Computed values

DFT (r2SCAN) gives HfSe in P$\bar{6}$m2, hexagonal a width of the hyperbolic range of photon energy of 0.00 eV, a chroma C* of 4, a lightness L* of 74, a redness a* of 2, a yellowness b* of 3 and a share of sunlight that a flat surface absorbs of 53 %.